Computed values

Task: estimate the DFT (r2SCAN) result for BaCd2F7 (I4/mmm).
Answer: wavelength (dip in reflectance) 630 nm and reflectance (dip in reflectance) 1 %

Task: estimate the hybrid DFT (HSE06) result for Tl2ThBr6 (P21/c).
Answer: theoretical least direct gap 4.62 eV, theoretical band gap with spin-orbit coupling 4.26 eV and theoretical least direct gap with spin-orbit coupling 4.35 eV

Task: estimate the r2SCAN+rVV10 result for orthorhombic MgCd<sub>2</sub>Se<sub>2</sub>S (Cmc2<sub>1</sub>).
Answer: volume 26.3 Å³/atom

Q: What does r2SCAN+U, with HSE06's ε∞ give for monoclinic CaHoV<sub>2</sub>O<sub>6</sub> (Pc)?
A: The static permittivity is 26.2.

Task: estimate the DFT (r2SCAN) result for cubic Y<sub>3</sub>MgO (Pm-3m).
Answer: elastic constant (C11) 132 GPa, elastic constant (C12) 45.1 GPa and elastic constant (C44) 59.8 GPa

Q: What does r2SCAN+U give for the (110) facet of Co-åkermanite (Ca<sub>2</sub>CoSi<sub>2</sub>O<sub>7</sub>) (terminated by a half layer of Co over 2 O, from the bulk band edges)?
A: The surface ionization energy is 5.30 eV.

Q: What does r2SCAN+U give for Tl2UBr2Cl4 (C2/m, No. 12)?
A: The nearest neighbours (U–Cl) is 2.62 Å, the nearest neighbours (U–Br) is 2.82 Å and the nearest neighbours (Tl–Br) is 3.32 Å.

Q: What does hybrid DFT (HSE06) give for a neutral La monovacancy (6-fold site) in orthorhombic La<sub>2</sub>CN<sub>3</sub>Cl (Cmmm) (calculated in a cell of 28 atoms)?
A: The mean outward shift of the defect site's first shell of neighbours is -0.059 Å and the largest shift of a host atom is 1.730 Å.